DFT results

DFT (LDA) predicts that Mn2Au3Cu in P4/mmm has a D(E) averaged from about 0.4 eV below to about 0.4 eV above E_F of 0.629 states/eV per atom and a maximum atom-resolved spin moment of 3.531 μ_B.

r²SCAN+SOC gives holes in LaAsTe in Pnma (remark: The undoped crystal's own electrons and holes change the coefficient by 10 μV/K or more up to 10¹⁸ per cm³ at 300 K, up to 10¹⁹ at 600 K and up to 10²⁰ at 900 K, and the second set's often at heavier doping and lower temperature too. Those values hang on the gap, and on giving electrons and holes the same relaxation time. r2SCAN usually makes a gap too narrow. HSE06 gives these bands a gap of 0.39 eV) a Seebeck coefficient S at T = 600 K and doping concentration 1e+18 cm⁻³ of 8 μV K⁻¹, a Seebeck coefficient S at T = 600 K and doping concentration 1e+19 cm⁻³ of 193 μV K⁻¹, a Seebeck coefficient S at T = 600 K and doping concentration 1e+20 cm⁻³ of 194 μV K⁻¹ and a Seebeck coefficient S at T = 600 K and doping concentration 1e+21 cm⁻³ of 51 μV K⁻¹.

r²SCAN+U predicts that olivine iron phosphate in Pnma has an averaged Fe self-IFC of 257 N/m, an averaged P self-IFC of 974 N/m and an averaged O self-IFC of 346 N/m.

DFT-PBEsol predicts that InCu₂ in Cmcm (biaxially strained by +1.5% in the (001) plane) has a lowest zone-centre optic mode frequency (negative when imaginary) of 73.61 1/cm.